DFT results

intermetallic Ti2Ni2Sn (212) in P4_2/mnm, NSP calculation by DFT-r2SCAN => specific surface energy 1.91 J m⁻²